First-principles data

Within PET-OMAD-S (machine-learned potential), InI2 (Pnna) is found to have a unit-cell volume of 979.1 Å³ and a number of formula units Z of 8. sulvanite-type Cu3TaS4 (P-43m) was studied in r²SCAN+rVV10, where its unit-cell volume equals 161.7 Å³ and its number of formula units Z equals 1.